According to phonons alone in r2SCAN, at 300 K, the zirconium titanium nitride Zr2Ti2N3 [C2/m] has an electron λ_mfp (300 K, r2SCAN, any SOC correction applied) of 4.3 nm and a resistivity due to electron-phonon scattering at 300 K of 37.98 micro-ohm cm.